Computed values

DFT (r2SCAN) run on LiBiSe2 (R-3m, no. 166) finished: donor level depth EC − ED (hydrogenic model) = 0.4 meV, donor Bohr radius = 179.8 Å, static relative permittivity εr screening a point charge = 117.7
r2SCAN+rVV10 run on AgZnGaSe3 (I-42d, no. 122) finished: donor level depth EC − ED (hydrogenic model) = 14.3 meV, donor Bohr radius = 49.4 Å, static relative permittivity εr screening a point charge = 10.2
DFT (r2SCAN) run on CdZnSeS (P222, no. 16) finished: donor level depth EC − ED (hydrogenic model) = 22.5 meV, donor Bohr radius = 33.6 Å, static relative permittivity εr screening a point charge = 9.5